Q: What does G₀W₀@PBEsol give for NaBaNb2O6 in P4/mmm (start: PBEsol)?
A: The quasiparticle residue ZF at the Fermi surface in G₀W₀ starting from PBEsol is 0.645, the band narrowing at EF from PBEsol to G0W0 is 8 % and the occupied bandwidth from G₀W₀ on top of PBEsol is 0.64 eV.